| formula | symmetry | system | theory | remark | result |
|---|---|---|---|---|---|
| tetragonal GdBi2O4Cl | P4/mmm | at 300 K | r2SCAN | - | lattice thermal conductivity (a) 8.7 W/(m K); lattice thermal conductivity (b) 8.7 W/(m K); lattice thermal conductivity (c) 1.0 W/(m K) |
| orthorhombic Mg11Ni4Sn9 | Cmmm | - | r2SCAN | - | formation energy -0.15 eV/atom |
| LaCuS2 | P21/c | (102) surface | r2SCAN | - | surface energy 0.48 J/m2 |
| monoclinic Ag5OF5 | C2/m | - | r2SCAN | - | elastic constant (C46) -0.2 GPa |
| triclinic lithium aluminum molybdate (LiAlMo2O8) | P-1 | - | r2SCAN | - | field gradient Vzz (Li) 0.07 ×10²¹ V/m²; field gradient's asymmetry (Li) 0.97; quadrupole coupling size (Li) 0.068 MHz; highest NQR line (Li) 0.039 MHz; field gradient Vzz (Al) -0.84 ×10²¹ V/m²; field gradient's asymmetry (Al) 0.96 |
| Ni(111) bonded to AlN(11−20) | - | - | r2SCAN+rVV10 with HSE06 band edges | - | electron barrier 3.05 eV |
| Ta2Pd | P4/nmm | - | r2SCAN | - | lowest optical phonon at the zone centre (negative if imaginary) 80.21 cm⁻¹ |
| orthorhombic CrPd2 | Pnma | - | r2SCAN | - | field gradient Vzz (Cr) 0.72 ×10²¹ V/m²; field gradient's asymmetry (Cr) 0.45; quadrupole coupling size (Cr) 2.60 MHz; highest NQR line (Cr) 1.34 MHz |
| Na2InSbCl6 | R3 | - | r2SCAN+rVV10 | - | quadrupole coupling size (Sb) 51.1 MHz; highest NQR line (Sb) 15.3 MHz |
| orthorhombic Ge8SiC | Imm2 | - | LDA | doubtful: it includes the strain energy of another functional's geometry | formation energy 0.27 eV/atom |
| cubic NbCo4Ag | F-43m | - | LDA | - | longitudinal speed of sound in a polycrystal 6.151 km/s; transverse speed of sound in a polycrystal 3.242 km/s; elastic Debye temperature 474.0 K |
| K2BaMnV2O8 | P-3m1 | +2% biaxial strain in the (11-20) plane, other dimensions held | PBEsol+U | - | largest spin moment on one atom 4.607 μB |